DFT results

PBEsol predicts that SnHf₂SiO₈ in Cmmm has a long-wavelength refractive index (mean over directions) of 2.117.
PBEsol gives Lu2O2S in P63/mmc a long-wavelength refractive index (mean over directions) of 2.331 and a birefringence (extraordinary less ordinary index) of -0.026.